| Formula | Method | Remark | Result |
|---|---|---|---|
| cubic TiN (100)/orthorhombic RuAs2 (010) interface, lattice match 3 | r²SCAN+rVV10 | this method failed a lab check: work of separation | work of separation 1.25 J/m² |
| tetragonal MoO2 (100)/cubic GaSb (110) interface | r²SCAN+rVV10 | this method failed a lab check: work of separation | work of separation 0.800 J/m² |
| cubic MgO (100)/cubic PbS (100) interface, lattice match 2 | r²SCAN+rVV10 | - | work of separation 0.465 J/m²; shortest distance across 2.74 Å; interface dipole -0.341 eV |
| P63/mmc Ti(10-11) on P4/nmm Bi2OS2(001) | r²SCAN+rVV10 | this method failed a lab check: work of separation | work of separation 3.55 J/m² |
| rhombohedral Ni3C (10-14)/cubic Ir (110) interface | r²SCAN+rVV10 | - | work of separation 5.21 J/m²; shortest distance across 2.03 Å; contact potential -0.229 eV |
| cubic V (100)/orthorhombic Ag2GeS3 (110) interface | r²SCAN+rVV10 | this method failed a lab check: work of separation | work of separation 3.91 J/m² |
| P63/mmc Hf(10-11) on I41/amd HfSiO4(100) | r²SCAN+rVV10 | this method failed a lab check: work of separation | work of separation 1.84 J/m² |
| cubic LaTe (100)/monoclinic Ga2Se3 (010) interface | r²SCAN+rVV10 | this method failed a lab check: work of separation | work of separation 1.29 J/m² |
| cubic SiGe (110)/tetragonal Mg2NF (101) interface | r²SCAN+rVV10 | - | work of separation 0.836 J/m²; shortest distance across 1.77 Å; interface dipole 2.16 eV |
| orthorhombic TiGe2 (111)/orthorhombic TiSi (210) interface | r²SCAN+rVV10 | - | work of separation 2.43 J/m²; shortest distance across 2.47 Å; contact potential -0.0293 eV |
| hexagonal C (0001)/cubic Co2MnSn (110) interface, lattice match 2 | r²SCAN+rVV10 | - | work of separation 0.426 J/m²; shortest distance across 2.31 Å; contact potential -0.394 eV |
| film of Mg (0001) on Ta-terminated ε-Fe2N-type Ta2N (0001) | r²SCAN+rVV10 | - | work of separation 3.02 J/m²; work of adhesion (at most twice the metal's surface energy) 1.33 J/m²; contact angle 0 degrees; spacing 2.44 Å |
| W (110) [Im-3m]/tetragonal HfO2 (100) interface, lattice match 2 | r²SCAN+rVV10 | this method failed a lab check: work of separation | work of separation 2.00 J/m² |
| film of Pd (111) on rutile-type MgF2 (100) | r²SCAN+rVV10 | this method failed a lab check: a work of adhesion's change between two substrates | work of separation 0.44 J/m²; work of adhesion (at most twice the metal's surface energy) 0.44 J/m²; contact angle 140 degrees |
| rhombohedral TeO3 (01-12)/orthorhombic ZrO2 (100) interface | r²SCAN+rVV10 | - | work of separation 2.86 J/m²; shortest distance across 1.87 Å; interface dipole 1.14 eV |
| monoclinic CuAl (10-1)/orthorhombic Sr2Si (010) interface | r²SCAN+rVV10 | this method failed a lab check: work of separation | work of separation 2.11 J/m² |
| cubic SrN2O6 (110)/tetragonal CuGaSe2 (110) interface | r²SCAN+rVV10 | - | work of separation 0.289 J/m²; shortest distance across 2.15 Å; interface dipole -0.662 eV |
| tetragonal Ba2ZrS4 (001)/cubic Bi12GeO20 (100) interface | r²SCAN+rVV10 | - | work of separation 0.76 J/m²; shortest distance across 2.55 Å; interface dipole -0.73 eV |
| Fd-3m PrMg2(110) on F-43m BAs(110) | r²SCAN+rVV10 | this method failed a lab check: work of separation | work of separation 2.49 J/m² |
| Cr(110) on B-ended ZrB2(0001) (aluminium diboride structure) | r²SCAN+rVV10 | - | work of separation 5.70 J/m²; work of adhesion (at most twice the metal's surface energy) 5.70 J/m²; spacing 1.80 Å |
| tetragonal IrO2 (100)/tetragonal HfSiO4 (101) interface | r²SCAN+rVV10 | this method failed a lab check: work of separation | work of separation 1.87 J/m² |
| P42/mnm SnO2(110) on F-43m GaP(110) | r²SCAN+rVV10 | - | work of separation 1.44 J/m²; shortest distance across 1.67 Å; interface dipole 1.03 eV |
| Fm-3m Rh(111) on I4/mcm CsN3(110) | r²SCAN+rVV10 | this method failed a lab check: work of separation | work of separation 0.24 J/m² |
| film of Re (0001) on Si-terminated FeSi-type CoSi (111) | r²SCAN+rVV10 | - | work of separation 4.34 J/m²; work of adhesion (at most twice the metal's surface energy) 4.34 J/m²; contact angle 69 degrees; spacing 1.62 Å |
| Fm-3m Co2MnSi(110) on Fd-3m ZnAl2O4(110) | r²SCAN+rVV10 | this method failed a lab check: work of separation | work of separation 1.53 J/m² |
| orthorhombic BaPd (010)/cubic TaC (100) interface | r²SCAN+rVV10 | - | work of separation 0.914 J/m²; shortest distance across 3.03 Å; contact potential -1.40 eV |
| tetragonal HgI2 (001)/monoclinic As2Se3 (010) interface | r²SCAN+rVV10 | - | work of separation 0.184 J/m²; shortest distance across 3.46 Å; interface dipole -0.0405 eV |
| P63/mmc PtSb(10-10) on Pnma SrSnO3(001) | r²SCAN+rVV10 | this method failed a lab check: work of separation | work of separation 0.77 J/m² |
| cubic Au (100)/rhombohedral NaHoS2 (10-14) interface, lattice match 2 | r²SCAN+rVV10 | this method failed a lab check: work of separation | work of separation 0.953 J/m² |
| P42/mnm TaO2(100) on C2/c BiO2(100) | r²SCAN+rVV10 | this method failed a lab check: work of separation | work of separation 2.78 J/m² |
| Im-3m V(110) on Fd-3m ZnAl2O4(110) | r²SCAN+rVV10 | this method failed a lab check: work of separation | work of separation 2.48 J/m² |
| rhombohedral Al2O3 (0001)/trigonal HfS2 (0001) interface | r²SCAN+rVV10 | - | work of separation 0.420 J/m²; shortest distance across 2.64 Å; interface dipole 0.372 eV |